Simulation summary

DFT-r2SCAN run on trigonal SnTiGeO₆ (space group P3̄1c), calculated at 300 K finished: intragrain lattice thermal conductivity along a for a grain size of 100 nm = 8.1 W/m·K, lattice contribution to the thermal conductivity along b within one grain of size 100 nm = 8.1 W/m·K, grain-interior phonon thermal conductivity parallel to c at 100 nm grain size = 8.8 W/m·K
DFT-r2SCAN run on Tm2Ru2O7 (space group Fd-3m) finished: average Tm vibrational frequency ωav = 120 1/cm, average Ru vibrational frequency ωav = 250 1/cm, average O vibrational frequency ωav = 448 1/cm
DFT-r2SCAN run on monoclinic UCaBa₂O₆ (space group P2₁/c) finished: elastic modulus c44 = 44.6 GPa, elastic modulus c55 = 50.8 GPa, elastic modulus c66 = 41.4 GPa, elastic modulus c15 = 0.3 GPa, elastic modulus c25 = 3.3 GPa, elastic modulus c35 = -4.6 GPa
r²SCAN+rVV10 run on monoclinic PtAsSe₄ (space group C2/m) finished: Pt 5d orbital occupancy per atom = 8.4, occupied Pt 5d band center relative to the Fermi level = -4.48 eV, As 4s orbital occupancy per atom = 1.8, occupied As 4s band center relative to the Fermi level = -11.15 eV, As 4p orbital occupancy per atom = 2.8, Se 4p orbital occupancy per atom = 4.3
DFT-r2SCAN run on rhombohedral V₈NbHf₃ (space group R3m) finished: V/N = 16.2 Å³ per atom
r²SCAN+rVV10 run on monoclinic VCaTlO₄ (space group P2₁/m) finished: CBM effective mass = 4.30 m_0
DFT-r2SCAN run on tetragonal Ga₂Pd₄Ca (space group P4₂/mnm) finished: lightness (L*) = 81, color coordinate a* = 1, b* = 2, C* value in CIELAB color space = 3
r²SCAN + spin-orbit coupling run on tetragonal Pd₄Ti₂HfSb₄ (space group I4̄2m), n-type carriers (remark: The undoped crystal's own electrons and holes change the coefficient by 10 μV/K or more up to 10¹⁸ per cm³ at 600 K and up to 10¹⁹ at 900 K, and the second set's often at heavier doping and lower temperature too. Those values, of which some even have their sign reversed, hang on the gap, and on giving electrons and holes the same relaxation time) finished: Seebeck coefficient at room temperature and a carrier concentration of 1e+18 cm⁻³ = -626 μV K⁻¹, Seebeck coefficient at room temperature and a carrier concentration of 1e+19 cm⁻³ = -429 μV K⁻¹, Seebeck coefficient at room temperature and a carrier concentration of 1e+20 cm⁻³ = -240 μV K⁻¹, Seebeck coefficient at room temperature and a carrier concentration of 1e+21 cm⁻³ = -94 μV K⁻¹
DFT-r2SCAN run on rhombohedral BaSnO₃ (barium metastannate) (space group R3̄), recoil-free γ-ray resonance absorption by tin-119 finished: δ(Sn) relative to CaSnO₃ or SnO₂ = 0.22 mm/s, quadrupolar splitting for Sn = -0.05 mm/s, Vzz(Sn) = 0.58 ×10²¹ V/m², Sn-site field-gradient asymmetry parameter = 0.00
DFT-r2SCAN run on Ti2Rh5Al (space group Pbam) finished: ⟨V_Bader⟩(Ti) = 8.9 Å³, ⟨V_Bader⟩(Rh) = 17.6 Å³, ⟨V_Bader⟩(Al) = 5.4 Å³
DFT-HSE06 run on orthorhombic HgBeS₂ (space group Pmc2₁) finished: theoretical Eg = 2.15 eV
DFT-r2SCAN run on rhombohedral AgVO₃ (silver vanadium trioxide) (space group R3̄), calculated at 300 K finished: κph = 2.4 W/m·K, isotopically pure lattice thermal conductivity = 2.4 W/m·K, κ_lat (grain size 100 nm) = 2.1 W/m·K, thermal diffusivity due to phonons = 0.87 mm²/s, CV per unit volume = 2.71 MJ/(m³ K), heat-capacity-weighted mean anharmonic linewidth relative to frequency (%) = 6.7